DFT results

Task: estimate the PET-MAD-S 1.6 (machine-learned potential) result for Rh2CuPb [No. 225] (remark: without LO-TO splitting).
Answer: highest optical phonon frequency at Γ 186 cm⁻¹

Task: estimate the DFT (r2SCAN) result for Sr3Ga3Ge2SbO14 [No. 150] (remark: without LO-TO splitting).
Answer: highest optical phonon frequency at Γ 834 cm⁻¹